{"formula": "luzonite-type InGa3N4", "case": "Fe_Ga, in equilibrium with the host's decomposition products", "xc": "r²SCAN with HSE06 band edges", "defect formation energy ΔH_D,q (q = 0, E_F = E_V) [eV]": 0.48, "defect formation energy ΔH_D,q (q = -1, E_F = E_V) [eV]": 3.24}
{"formula": "NaZnP", "sg": "P4/nmm", "case": "P vacancy, in the growth that favours it most", "xc": "r²SCAN with HSE06 band edges", "remark": "further charges may be stable", "defect formation energy ΔH_D,q (q = +3, E_F = E_V) [eV]": 0.97, "defect formation energy ΔH_D,q (q = +2, E_F = E_V) [eV]": 0.76, "defect formation energy ΔH_D,q (q = +1, E_F = E_V) [eV]": 0.72, "defect formation energy ΔH_D,q (q = 0, E_F = E_V) [eV]": 1.95, "defect formation energy ΔH_D,q (q = -1, E_F = E_V) [eV]": 3.30}
{"formula": "Ruddlesden–Popper BaLa2In2O7", "case": "F_O, 8j site at (0.31, 0.31, 0.29), most favorable growth conditions for the defect", "xc": "r²SCAN with HSE06 band edges", "defect formation energy ΔH_D,q (q = +1, E_F = E_V) [eV]": -1.96, "defect formation energy ΔH_D,q (q = 0, E_F = E_V) [eV]": 1.99, "defect formation energy ΔH_D,q (q = -1, E_F = E_V) [eV]": 4.69}
{"formula": "β-V2O5", "sg": "P2_1/m", "case": "v_V, defect on 2e at 0.74, 0.25, 0.22, at the chemical potentials of the phases the host would decompose to", "xc": "r²SCAN+rVV10 with HSE06 band edges", "defect formation energy ΔH_D,q (q = 0, E_F = E_V) [eV]": 5.10, "defect formation energy ΔH_D,q (q = -1, E_F = E_V) [eV]": 6.44, "defect formation energy ΔH_D,q (q = -2, E_F = E_V) [eV]": 8.98, "defect formation energy ΔH_D,q (q = -4, E_F = E_V) [eV]": 14.49}
{"formula": "rhombohedral LaAlO3", "sg": "R-3c", "case": "Zr_La, in the growth environment that most promotes this defect", "xc": "r²SCAN with HSE06 band edges", "defect formation energy ΔH_D,q (q = +1, E_F = E_V) [eV]": -2.04, "defect formation energy ΔH_D,q (q = 0, E_F = E_V) [eV]": 2.40, "defect formation energy ΔH_D,q (q = -1, E_F = E_V) [eV]": 7.70}
{"formula": "BaTiO3", "sg": "Amm2", "case": "V_Ba, in the growth environment that most promotes this defect", "xc": "r²SCAN with HSE06 band edges", "remark": "By its imaginary polar vibration the perfect crystal would distort at 0 K, and these numbers are for the undistorted form", "defect formation energy ΔH_D,q (q = +2, E_F = E_V) [eV]": 2.32, "defect formation energy ΔH_D,q (q = +1, E_F = E_V) [eV]": 3.05, "defect formation energy ΔH_D,q (q = -2, E_F = E_V) [eV]": 5.50}
{"formula": "Ga7AlSb8", "sg": "F-43m", "case": "Sb_i, in the growth environment that most promotes this defect", "xc": "r²SCAN+rVV10 with HSE06 band edges", "defect formation energy ΔH_D,q (q = +1, E_F = E_V) [eV]": 3.28, "defect formation energy ΔH_D,q (q = 0, E_F = E_V) [eV]": 3.44, "defect formation energy ΔH_D,q (q = -1, E_F = E_V) [eV]": 4.13}
{"formula": "cubic Y2O3", "sg": "Ia-3", "case": "Mg_Y, 24d (0.28, 0, 0.25), at the defect's most favourable chemical potentials", "xc": "r²SCAN with HSE06 band edges", "remark": "further charges may be stable", "defect formation energy ΔH_D,q (q = +1, E_F = E_V) [eV]": 1.52, "defect formation energy ΔH_D,q (q = 0, E_F = E_V) [eV]": 2.34, "defect formation energy ΔH_D,q (q = -1, E_F = E_V) [eV]": 3.68}